- Bi₂WO₆ (space group Aea2): HSE06 hybrid DFT cell volume V (36 atoms) 508.1 Å³
- AlSbBr₆ (space group Cm): r²SCAN+rVV10 unit cell volume (Z = 2) 544.3 Å³, volume per atom 34.02 Å³
- Nb2Pd2LiAg (space group Amm2): GGA-PBEsol unit-cell volume 187.6 Å³, number of atoms in the cell 12
- FeCoPt₄Ni₄ (space group P4mm): GGA-PBEsol volume of the unit cell (Z = 1) 125.1 Å³